First-principles data

optB86b-vdW run on monoclinic IrAgCu2 (No. 10) finished: cell volume (Z = 1) = 55.39 Å³
GFN1-xTB (tight binding) run on rhombohedral Ga5P2As3 (No. 160) finished: volume of the unit cell (hexagonal axes) = 700.7 Å³, number of atoms in the cell = 30
r2SCAN+U+rVV10 run on monoclinic KFeSiO4 (No. 4) finished: unit cell volume = 403.5 Å³, number of formula units Z = 4
r2SCAN+U run on triclinic Fe5Te2O12 (No. 2) finished: unit cell volume (19 atoms) = 210.0 Å³
LDA run on VZnHgGa (Pmmm) finished: cell volume (4 atoms) = 59.16 Å³
r2SCAN run on ScPt2 (I4/mmm) finished: unit cell volume = 101.6 Å³, number of atoms in the cell = 6, volume per atom = 16.93 Å³
HSE06 run on tetragonal MnSiO4 (No. 109) finished: cell volume (24 atoms) = 202.1 Å³, volume per atom = 8.420 Å³
r2SCAN run on tetragonal W4AlB (No. 97) finished: cell volume V (Z = 2) = 164.6 Å³
PBEsol+U run on cubic LiAg3Cl4 (No. 215) finished: conventional cell volume (Z = 1) = 192.5 Å³, volume per atom = 24.06 Å³
EAM (force field) run on hexagonal AuAg (No. 187) finished: unit cell volume = 33.69 Å³, number of atoms in the cell = 2, volume per atom = 16.85 Å³
PET-MAD-S 1.6 (machine-learned potential) run on cubic Pd2AuLi (No. 225) finished: volume of the conventional unit cell = 243.8 Å³, number of formula units Z = 4
r2SCAN run on orthorhombic Nb3SnC (No. 63) finished: cell volume V (20 atoms) = 326.2 Å³
rev-vdW-DF2 run on trigonal W2Mo2SeTe7 (No. 156) finished: unit cell volume = 299.5 Å³, number of formula units Z = 1, volume per atom = 24.96 Å³
r2SCAN run on stannite Zn2CuInS4 (No. 121) finished: cell volume (16 atoms) = 325.9 Å³
rev-vdW-DF2 run on δ-TiH2 (Fm-3m) finished: unit cell volume = 85.44 Å³, number of formula units Z = 4, volume per atom = 7.120 Å³
r2SCAN run on Rh3NiAl6 (P3m1) finished: unit cell volume (10 atoms) = 148.9 Å³
HSE06+D3(BJ) run on TaWZr2S8 (P3m1) finished: conventional cell volume = 231.1 Å³, number of atoms in the cell = 12
MACE-MPA-0 (machine-learned potential) run on tetragonal Ti3MoRuCo (No. 99) finished: unit cell volume = 87.29 Å³, number of formula units Z = 1
AM05 run on orthorhombic RbKPtTe2 (No. 44) finished: volume of the unit cell (Z = 2) = 338.8 Å³, volume per atom = 33.88 Å³
rVV10 run on orthorhombic Ba2BiNbO6 (No. 25) (remark: doubtful) finished: unit cell volume = 180.0 Å³, number of formula units Z = 1
SevenNet-l3i5 (machine-learned potential) run on orthorhombic Mn2GaB2 (No. 65) finished: volume of the conventional unit cell = 93.28 Å³, number of formula units Z = 2
r2SCAN run on CsCl-type LiPd finished: cell volume V (2 atoms) = 26.14 Å³, volume per atom = 13.07 Å³
r2SCAN run on orthorhombic Ba2PtAu3 (No. 25) finished: unit-cell volume = 166.9 Å³, number of formula units Z = 1
r2SCAN+rVV10 run on CuCl2 (I-42d) finished: unit-cell volume = 275.0 Å³, number of formula units Z = 4
r2SCAN+D3(BJ)-ATM run on tetragonal Sc2InAlN4 (No. 123) finished: volume of the unit cell = 87.97 Å³, number of formula units Z = 1
r2SCAN+rVV10 run on orthorhombic Li2VCl4 (No. 74) finished: volume of the conventional unit cell = 545.7 Å³, number of atoms in the cell = 28, volume per atom = 19.49 Å³
r2SCAN run on cubic Ba2GeO3 (No. 198) finished: unit-cell volume = 531.8 Å³, number of formula units Z = 4, volume per atom = 22.16 Å³
PBEsol run on orthorhombic Nb4CN3 (No. 25) finished: unit cell volume (Z = 1) = 86.27 Å³
r2SCAN run on orthorhombic SiSn (No. 44) finished: volume of the conventional unit cell = 326.1 Å³, number of formula units Z = 6
EAM (force field) run on tetragonal AgAl4 (No. 139) finished: unit cell volume (Z = 2) = 166.4 Å³
PET-OMAD-S (machine-learned potential) run on rhombohedral perovskite LaCuO3 finished: unit cell volume (hexagonal axes, 30 atoms) = 344.9 Å³
Stillinger-Weber (force field) run on hawleyite (cadmium sulphide) finished: unit cell volume = 198.7 Å³, number of atoms in the cell = 8